First-principles data

r2SCAN+rVV10 gives Sr3As4(010) [Fdd2] with a holmium(0001) [P63/mmc] overlayer a shortest film–substrate distance of 2.72 Å and an interfacial dipole shift of 0.176 eV.
r2SCAN+rVV10 gives Cu2CdSiTe4(001) [I-42m] with a Ti2GaN(10-11) [P63/mmc] overlayer a shortest film–substrate distance of 2.51 Å and an interfacial dipole shift of -0.314 eV.
r2SCAN+rVV10 gives Fm-3m TaC(100) on C2/m Sc2Si2O7(010) a shortest film–substrate distance of 2.21 Å and an interfacial dipole shift of 0.897 eV.
r2SCAN+rVV10 gives aluminum fluoride (01-12) [R-3c] with a protactinium nitride (100) [Fm-3m] overlayer a shortest film–substrate distance of 2.38 Å and an interfacial dipole shift of -1.91 eV.
r2SCAN+rVV10 gives lead selenide (100) [Fm-3m] with a TiW(100) [Fd-3m] [bcc (100)] overlayer a shortest film–substrate distance of 2.52 Å.
r2SCAN+rVV10 predicts that calcium zirconate (010) [Pnma] with a NbPd3(001) [I4/mmm] overlayer has a shortest film–substrate distance of 2.00 Å and an interfacial dipole shift of 1.68 eV.
r2SCAN+rVV10 gives barium zirconate (100) [Pm-3m] with a titanium nitride (100) [Fm-3m] overlayer, coincidence cell 2 a shortest film–substrate distance of 2.19 Å and an interfacial dipole shift of 0.679 eV.
r2SCAN+rVV10 predicts that P-3m1 HfTe2(0001) on P43212 ZnP2(001) has a shortest film–substrate distance of 2.88 Å and an interfacial dipole shift of 0.0178 eV.